Simulation summary

r2SCAN+rVV10 run on Rb3PaNp2Te6 in C2/m, #12 finished: conventional cell volume (24 atoms) = 921.6 Å³, volume per atom = 38.40 Å³
DFT (r2SCAN) run on MoNi2 in P6/mmm, #191 finished: conventional cell volume = 35.95 Å³, number of formula units Z = 1
AM05 run on B2 ZnY in Pm-3m, #221 finished: conventional cell volume (Z = 1) = 43.91 Å³
PET-MAD-S 1.6 (machine-learned potential) run on TlIn in R-3m, #166 finished: conventional cell volume (hexagonal axes, Z = 3) = 169.3 Å³, volume per atom = 28.21 Å³
DFT (PBEsol) run on CoAg3Al3 in R3m finished: conventional cell volume (hexagonal axes) = 319.5 Å³, number of formula units Z = 3, volume per atom = 15.21 Å³
DFT (r2SCAN) run on W5Mo7 in C2/m finished: conventional cell volume (Z = 2) = 378.0 Å³
DFT (r2SCAN) run on Ba2AgZn3Ga4 in P-4m2 finished: conventional cell volume (Z = 1) = 223.6 Å³
SevenNet-l3i5 (machine-learned potential) run on ScGaO3 in C2/m, #12 finished: conventional cell volume (Z = 4) = 243.2 Å³
r2SCAN+rVV10 run on ikunolite (Bi4S3) in R-3m finished: conventional cell volume (hexagonal axes) = 599.1 Å³, number of atoms in the cell = 21
hybrid DFT (HSE06) run on ZrTiRh in P4/nmm, #129 finished: conventional cell volume (Z = 2) = 102.4 Å³
DFT (PBEsol) run on CaZn3Te4 in P-4m2, #115 finished: conventional cell volume (Z = 1) = 249.0 Å³
r2SCAN+rVV10 run on Dy3MgC in Pm-3m, #221 finished: conventional cell volume (Z = 1) = 121.8 Å³